Calculations on Ca₂RuAgN in #123 with DFT-r2SCAN yield a Ru–N nearest-neighbor distance of 1.88 Å, a Ca–N nearest-neighbor distance of 2.52 Å and a Ca–Ag nearest-neighbor distance of 3.15 Å.
With RPBE, we obtain for Mg₇Si₄O₁₄(OH)₂ in #5 an a of 10.466 Å, a b of 11.855 Å, a c of 5.779 Å and a β angle of 126.37 degrees.
With r2SCAN+rVV10 shifted to the HSE06 gap, we obtain for CsKPbCl4 in I4mm a photon energy at which the direct absorption coefficient reaches 1 μm⁻¹ of 3.46 eV, a computed E_onset − E_g of 0.00 eV, a photon energy at which the direct absorption coefficient reaches 10 μm⁻¹ of 3.76 eV, an α_direct at λ = 589 nm of 0.00 per μm and an ideal solar cell efficiency η (thickness L = 0.5 μm, direct absorption) of 1.4 %.
Calculations on BaMgZnSi2 in I-4m2 with DFT-r2SCAN yield an interband ε_2 at 0.5 eV of 19, an interband ε_2 at 0.75 eV of 9.8, an interband ε_2 at 1 eV of 9.3, an interband ε_2 at 1.25 eV of 12, an interband ε_2 at 1.5 eV of 17 and an interband ε_2 at 2 eV of 17.
Calculations on ZnTi₃N₂ in #194 with DFT-r2SCAN yield an intensity reflection coefficient at 450 nm of 56 %, an intensity reflection coefficient at 550 nm of 54 %, an intensity reflection coefficient at 633 nm of 53 % and an intensity reflection coefficient at 650 nm of 54 %.
With DFT-r2SCAN, we obtain for Ca4Ru2O9 in P21/c an E_above_hull of 0.0 meV per atom, a cohesive energy (E_coh) of 5.46 eV per atom and a density ρ of 4.59 g/cm³.
Calculations on VMnB in #189 with DFT-r2SCAN yield a shear modulus of 217 GPa, a modulus of elasticity in tension of 525 GPa, a ν of 0.21, a density ρ of 6.85 g/cm³, a bulk modulus −V(∂P/∂V) of 302 GPa and a universal anisotropy index A^U of 0.04.
With r2SCAN+U, we obtain for uranium(V,VI) oxide (U₃O₈) in #65 a computed minimum direct band gap of 1.32 eV.
With r2SCAN+SOC, we obtain for holes in K₃Si(NO₃)F₆ in #194 (remark: The holes are so heavy that they may hop rather than move in bands, which the calculation assumes) a S at carrier concentration 1e+18 cm⁻³ and T = 300 K of 694 uV/K, a S at carrier concentration 1e+19 cm⁻³ and T = 300 K of 495 uV/K, a S at carrier concentration 1e+20 cm⁻³ and T = 300 K of 297 uV/K and a S at carrier concentration 1e+21 cm⁻³ and T = 300 K of 103 uV/K.
With r2SCAN+SOC, we obtain for SrZnSbF in #129 (remark: The undoped crystal's own electrons and holes change the coefficient by 10 μV/K or more up to 10¹⁹ per cm³ at 300 K, up to 10²⁰ at 600 K and up to 10²⁰ at 900 K, and the second set's often at heavier doping and lower temperature too. Those values, of which some even have their sign reversed, hang on the gap, and on giving electrons and holes the same relaxation time. r2SCAN usually makes a gap too narrow. HSE06 gives these bands a gap of 0.35 eV) a S_undoped(300 K) with DOS scattering of -107 uV/K, a S_undoped(600 K) with DOS scattering of -113 uV/K and a S_undoped(900 K) with DOS scattering of -106 uV/K.
Calculations on a N-for-O substitution (NO) in monoclinic zirconium oxide in #14 with DFT-r2SCAN yield a metastable (4+/3+) transition level above the valence band of 0.79 eV, a metastable (3+/2+) triple donor level above the valence band of 0.56 eV, a metastable (2+/+) double donor level above the valence band of 1.24 eV, a metastable (+/0) donor level above the valence band of 1.06 eV and a metastable (0/−) acceptor level above the valence band of 0.86 eV.
With DFT-r2SCAN, we obtain for Al₅C₃N in #194 a shear modulus of 124 GPa and a modulus of elasticity in tension of 303 GPa.